crystal; space group; case; method; film's refractive index n at 365 nm; film's extinction coefficient k at 365 nm
MnBO3; C2/c; gap: G0W0, wavelength: 365, period: 100, width: 30, height: 150; r2SCAN+U with the gap of VASP's G0W0@r2SCAN, with independent particles; 1.86; 0.66